Calculations on Ag6Ge2S9Si (space group Cc, No. 9) with r2SCAN+rVV10 yield a net moment per formula unit of 0.00 μB.

Calculations on cerium plutonium hydride (CePuH4) (space group P4/mmm, No. 123) with r2SCAN meta-GGA yield a net moment per formula unit of 0.00 μB.

With r2SCAN+rVV10, we obtain for rubidium magnesium mercury telluride (Rb4Mg3Hg3Te8) (space group I222, No. 23) a net moment per formula unit of 0.00 μB.

Calculations on neodymium zinc platinum oxide (Nd2ZnPtO6) (space group P21/c, No. 14) with HSE06 hybrid DFT (remark: 4f moments left out) yield a net moment per formula unit of 0.00 μB.

Calculations on lead zirconium oxide (PbZr3O2) (space group P-4m2, No. 115) with r2SCAN+rVV10 (remark: the magnetic order is undecided) yield a net moment per formula unit of 0.20 μB.

With r2SCAN meta-GGA, we obtain for Li4MgHg3 (space group Immm) a net moment per formula unit of 0.00 μB.

Calculations on Co2Na2O6Te (space group C2/m, No. 12) with LDA+U (remark: other calculations of this phase find no net moment) yield a net moment per formula unit of 6.00 μB.

Calculations on thallium manganese titanium sulfide (Tl2Mn2TiS6) (space group C2/m, No. 12) with r2SCAN meta-GGA yield a net moment per formula unit of 8.00 μB.

With r2SCAN+rVV10, we obtain for K4MnSc3Te8 (space group R-3m) a net moment per formula unit of 4.02 μB.

Calculations on barium calcium ruthenium selenide (Ba2CaRuSe6) (space group C2/m, No. 12) with DFT (PBEsol) yield a net moment per formula unit of 0.11 μB.

Calculations on MoSe2Te6V3 (space group P3m1, No. 156) with SCAN+rVV10 (remark: another spin order may be lower) yield a net moment per formula unit of 3.06 μB.

With HSE06 hybrid DFT, we obtain for Ag2Al2SeS3 (space group C2) a net moment per formula unit of 0.00 μB.

Calculations on AsBNaNi3 (space group P6/mmm, No. 191) with r2SCAN meta-GGA yield a net moment per formula unit of 0.00 μB.

With vdW-DF2, we obtain for MnCo8 (space group I4/mmm) a net moment per formula unit of 15.38 μB.

Calculations on CrGeNbO6Sr (space group F-43m, No. 216) with DFT (PBE) (remark: another spin order may be lower) yield a net moment per formula unit of 3.0 μB.

With r2SCAN+rVV10, we obtain for vanadium telluride (VTe2) (space group P-3m1, No. 164) a net moment per formula unit of 0.00 μB.

Calculations on trirutile-type F6Fe2Li with r2SCAN+rVV10 yield a net moment per formula unit of 0.00 μB.

Calculations on yttrium magnesium carbide (Y3Mg2C) (space group Cmmm, No. 65) with r2SCAN meta-GGA yield a net moment per formula unit of 1.53 μB.

Calculations on manganese zinc sulfide (MnZnS2) (space group P-3m1, No. 164) with r2SCAN meta-GGA (remark: not the ground state) yield a net moment per formula unit of 5.00 μB.

With r2SCAN+rVV10, we obtain for copper mercury oxide (Cu2Hg2O5) (space group P4/mmm, No. 123) a net moment per formula unit of 1.0 μB.

Calculations on alpha-Cs2MoO4 (space group Pnma) with r2SCANh yield a net moment per formula unit of 0.00 μB.

Calculations on manganese platinum cadmium antimonide (Mn2PtCdSb2) (space group Pm, No. 6) with DFT (PBE) yield a net moment per formula unit of 0.00 μB.

Calculations on SeTe2 (space group P63mc, No. 186) with r2SCAN+rVV10 yield a net moment per formula unit of 0.00 μB.

Calculations on Mn3Se6Si2 (space group P-31c, No. 163) with r2SCAN+rVV10 yield a net moment per formula unit of 5.00 μB.